{"compound": "CrTiCN", "space_group": "#99", "system": "(110) slab, 10.4 Å thick film", "method": "PBEsol", "remark": "doubtful", "surface energy [J/m2]": 1.31}
{"compound": "Cs₃Cu₂MnCl₈", "space_group": "#11", "method": "r2SCAN+U+rVV10", "magnetisation [T]": 0.12, "spin polarisation at Fermi level [%]": 100}
{"compound": "Li₈Sm₇Ge₁₀", "space_group": "#65", "method": "r2SCAN", "states at the Fermi level [per eV per atom]": 0.15}
{"compound": "Sr₂PbO₄", "space_group": "#55", "system": "neutral oxygen vacancy, O-rich", "method": "r2SCAN", "formation energy [eV]": 2.89}
{"compound": "PtSnSe₄", "space_group": "#12", "system": "positive charge carriers (holes)", "method": "HSE06+SOC", "Seebeck coefficient at 300 K (doping 1e+18 per cm³) [μV/K]": 390, "Seebeck coefficient at 300 K (doping 1e+19 per cm³) [μV/K]": 201, "Seebeck coefficient at 300 K (doping 1e+20 per cm³) [μV/K]": 69, "Seebeck coefficient at 300 K (doping 1e+21 per cm³) [μV/K]": 27}
{"compound": "SrW2O6", "space_group": "C2/m", "method": "Boltzmann equation in r2SCAN+U", "share of the lattice thermal conductivity that is tunnelling between modes at 300 K by the Boltzmann equation in r2SCAN+U [%]": 5.00, "mean width of the phonons, as a share of their frequency, at 300 K by the Boltzmann equation in r2SCAN+U [%]": 2.10}
{"compound": "SrAu2Cu", "space_group": "R-3m", "system": "(11-20) surface, 11.1 Å film", "method": "HSE06", "density of states within about 0.2 eV of the Fermi level [states/eV per atom]": 0.249}
{"compound": "NdEr₃S₆", "space_group": "#11", "system": "substitutional fluorine on the sulfur site, 2e site at (0.48, 0.25, 0.11), most favorable growth conditions for the defect", "method": "r2SCAN with HSE06 band edges", "remark": "further charges may be stable", "formation energy with Fermi level in mid gap [eV]": -0.37}
{"compound": "Sr₂Ir₄Sn₃Bi", "space_group": "#115", "method": "r2SCAN", "interband ε2 (3 eV)": 10, "interband ε2 (5 eV)": 6.8}
{"compound": "V₃NiRu₄", "space_group": "#139", "method": "r2SCAN", "colour CIELAB (L*)": 85, "colour CIELAB (a*)": 1, "colour CIELAB (b*)": 0.00, "colour CIELAB (C*)": 1}
{"compound": "Bi₂Te₃", "space_group": "#160", "system": "at a temperature of 300 K", "method": "r2SCAN+rVV10", "median speed (heat carriers along the worst direction) [km/s]": 0.89, "median lifetime (heat carriers along the worst direction) [ps]": 110}
{"compound": "Ca₂Cu₅N₃", "space_group": "#123", "method": "r2SCAN", "net magnetic moment [μB/atom]": 0.00}